Calculated properties

PET-MAD-S 1.6 (machine-learned potential) predicts that Al₄InBAs₆ in Cm has a bulk modulus B_0 of 70 GPa.
DFT (r2SCAN) predicts that NaCs₂AsO₄ in P2₁/m has a bulk modulus B_0 of 36 GPa.
DFT (r2SCAN) predicts that Sn₂IrY in Cmcm has a bulk modulus B_0 of 106 GPa.
DFT (r2SCAN) predicts that fluorite-type barium difluoride (CaF2-type starting structure) has a bulk modulus B_0 of 62 GPa. Experimentally, it has a bulk modulus of 57.8 GPa (frankdicksonite, single crystal, 298 K, adiabatic).
PET-OMAD-S (machine-learned potential) gives Bi₉Se₄S₂ in P1̄ a bulk modulus B_0 of 46 GPa.
DFT (r2SCAN) predicts that In₄AuRh₅ in P4/mmm has a bulk modulus B_0 of 175 GPa.
DFT (r2SCAN) gives Co₁₅CrZr₈ in R3̄m a bulk modulus B_0 of 155 GPa.
DFT (r2SCAN) gives Al₂Mo₂V₅ in P1̄ a bulk modulus B_0 of 163 GPa.
DFT (r2SCAN) predicts that RuGaO₄ in P2₁/c has a bulk modulus B_0 of 225 GPa.
DFT (r2SCAN) gives SrGa2As2 in P2/m a bulk modulus B_0 of 57 GPa.
DFT (r2SCAN) gives ScFeBa₂AsO₃ in P4/nmm a bulk modulus B_0 of 84 GPa.
DFT (r2SCAN) predicts that Hf4CP2N in P-3m1 has a bulk modulus B_0 of 196 GPa.